DFT results

| compound | method | shortest distance across [Å] | interface dipole [eV] |
|---|---|---|---|
| I4/mmm MoSi2(001) on Fm-3m BaTe(100) | r2SCAN+rVV10 | 2.68 | 1.28 |
| cubic TaIr$_{3}$(110) on top of rhombohedral B$_{6}$P(01$\bar{1}$2) | r2SCAN+rVV10 | 2.01 | -0.0612 |